## GaNi6Si in P4/mmm
r²SCAN results
cell volume V (8 atoms): 86.02 Å³

## MnCuZnP2 in P21/c
r2SCAN+rVV10 results
unit cell volume: 1078 Å³
number of atoms in the cell: 80

## Pt6Ge2Si in P-62m
PBE results
unit cell volume (9 atoms): 139.7 Å³
volume per atom: 15.52 Å³

## InAg3O2 in Pmma
MACE-MPA-0 (machine-learned potential) results
cell volume V (Z = 2): 231.2 Å³

## Li2Si3O7 in Pbcm
r2SCAN+rVV10 results
unit cell volume (48 atoms): 566.3 Å³
volume per atom: 11.80 Å³

## ReSSe in R3m
optB88-vdW results
conventional cell volume (hexagonal axes): 174.0 Å³
number of atoms in the cell: 9
volume per atom: 19.33 Å³

## Lu2NiSi4O12 in C2/m
PBE+U results
volume of the unit cell (Z = 2): 465.5 Å³
volume per atom: 12.25 Å³

## Ba2AlBiO6 in Fm-3m
SevenNet-0 (machine-learned potential) results
volume of the unit cell: 563.5 Å³
number of atoms in the cell: 40
volume per atom: 14.09 Å³

## AlHTe in P3m1
r2SCAN+rVV10 results
cell volume V (9 atoms): 186.6 Å³
volume per atom: 20.73 Å³

## PuNi2Ga in Pmma
r²SCAN results
unit-cell volume: 129.7 Å³
number of atoms in the cell: 8
volume per atom: 16.21 Å³

## YFe3 in R-3m
r²SCAN results
volume of the conventional unit cell (hexagonal axes, Z = 9): 566.8 Å³

## CuSi2P3 in Imm2
r²SCAN results
unit cell volume (Z = 2): 213.8 Å³
volume per atom: 17.82 Å³

## Sc3IrO in R-3c
SevenNet-0 (machine-learned potential) results
conventional cell volume (hexagonal axes, Z = 6): 462.7 Å³

## LiFePb2O6 in R3
optPBE-vdW results
unit cell volume (hexagonal axes): 360.0 Å³
number of atoms in the cell: 30
volume per atom: 12.00 Å³

## Cd2Al6Te11 in C2
r2SCAN+rVV10 results
unit cell volume: 1228 Å³
number of formula units Z: 2
volume per atom: 32.32 Å³

## Al4PAs3 in Amm2
PET-OMAD-S (machine-learned potential) results
conventional cell volume (16 atoms): 356.0 Å³

## TiNbZn2 in P4/mmm
AM05 results
unit cell volume (4 atoms): 60.71 Å³

## BaLa2TiO6 in R32
r²SCAN results
unit-cell volume (hexagonal axes): 534.8 Å³
number of formula units Z: 3

## Ti12Al6C5N in P-31m
PBEsol results
unit cell volume (24 atoms): 324.1 Å³
volume per atom: 13.51 Å³

## MnCo4Al5 in R-3m
r²SCAN results
cell volume V (hexagonal axes): 357.6 Å³
number of formula units Z: 3
volume per atom: 11.92 Å³

## CsO2 in Pnma
r2SCAN+U results
volume of the unit cell: 283.9 Å³
number of atoms in the cell: 12

## Ta2Nb3Ge in Cmmm
r²SCAN results
volume of the unit cell: 210.0 Å³
number of formula units Z: 2

## MgZn2Hg2Te5 in Imm2
r²SCAN results
conventional cell volume: 645.4 Å³
number of formula units Z: 2

## TiZn2Ga in P4/mmm
r²SCAN results
volume of the unit cell (4 atoms): 58.60 Å³